Simulation summary

PET-OMAD-S (machine-learned potential) gives InGaN2 [P3m1] an entropy at 298.15 K of 82.12 J/(mol K).